r2SCAN predicts that Zr3Cu2Zn in P4/mmm, No. 123 has a L* of 78, an a* of -1, a CIELAB b* (+ yellow, − blue) of 8 and a colour coordinate C* (CIELAB) of 8.